Computed values

Calculations on CoCmO3 [R-3c, no. 167] with r2SCAN+U yield a Vzz at the Co nucleus of -2.49 ×10²¹ V/m², a quadrupole asymmetry parameter for cobalt of 0.00, a magnitude of e²qQ/h at the Co site of 25.3 MHz, a highest pure quadrupole resonance frequency of cobalt of 5.42 MHz, a Vzz at the O nucleus of 9.16 ×10²¹ V/m² and a quadrupole asymmetry parameter for oxygen of 0.02.